Simulation summary

crystal	space group	functional	remark	net moment [μB per formula unit]
MnRh₅	P-3m1, no. 164	rVV10	another spin order may be lower	1.66
Sr3LaCd4	Im-3m	DFT-r2SCAN	-	0.00
NiPt₂Ru₅	R-3m, no. 166	SCAN+rVV10	another spin order may be lower	3.89
Ti₇Ge	Cm, no. 8	DFT-r2SCAN	-	0.1
TaReTe4	Pmma	r²SCAN+rVV10	-	0.00
YbKFr₂I₆	Fm-3m, no. 225	r²SCAN+rVV10	-	0.00
EuPt3	Fm-3m	DFT-PBEsol	another spin order may be lower	6.49
Nb₂Cr₂CaO₉	Aea2, no. 41	DFT-r2SCAN	another spin order may be lower	5.99
BeLi₂Si	F-43m, no. 216	DFT-r2SCAN	-	0.00
Ti₄Ni₃CaO₁₂	Im-3, no. 204	PBE+U	another spin order may be lower	6.0
VBeFr₂F₆	Pmc2₁, no. 26	r²SCAN+U	-	0.00
SnTeS₄	P2/c, no. 13	r²SCAN+rVV10	-	0.00
Ga₄FeCu₃O₉	P-6m2, no. 187	r²SCAN+U	-	0.00
HgNa₃KTe₃	Pmm2, no. 25	DFT-r2SCAN	-	0.00
PuSr₂Cs₃O₆	C2/m, no. 12	DFT-r2SCAN	-	0.00
Pd₂MgCa	Fm-3m, no. 225	DFT-r2SCAN	-	0.00
W₅Zn₃N₈	R3m, no. 160	DFT-r2SCAN	-	2.10
AuPd₆Fe	P4/mmm, no. 123	DFT-PBE	-	4.88
KCo4O8	P63/mmc	DFT-r2SCAN	the magnetic order is undecided	0.00
Bi₂CaTe₄	R-3m, no. 166	r²SCANh	-	0.00
Cu₃Al₂Se₆O₁₈	P2₁/c, no. 14	DFT-r2SCAN	-	0.00
NiSr₂BaS₄	C2/c, no. 15	DFT-HSE06	not the ground state	2.0
Pd2CuAl3	P-3m1	DFT-r2SCAN	-	0.00
Au₂TiHf	C2/m, no. 12	DFT-r2SCAN	another spin order may be lower	1.62